Calculated properties

Within r2SCAN meta-GGA, As2In4NSb (R3m) is found to have a volume of the unit cell (hexagonal axes) of 637.8 Å³ and a number of formula units Z of 3.
AgBr6Cu (R-3) was studied in SevenNet-l3i5 (machine-learned potential) (remark: doubtful: it relaxed to a cell whose proportions differ from the given one's by over 8%), where its volume of the unit cell (hexagonal axes, Z = 3) equals 683.3 Å³.
Ag3Ba2In (Cm) was studied in SG4, where its volume of the unit cell (12 atoms) equals 331.9 Å³.
Within PET-OMat-S+D3(BJ) (machine-learned potential), ordered Hf0.25Zr0.75Se2 (P-3m1) is found to have a volume of the unit cell (12 atoms) of 292.2 Å³ and a volume per atom of 24.35 Å³.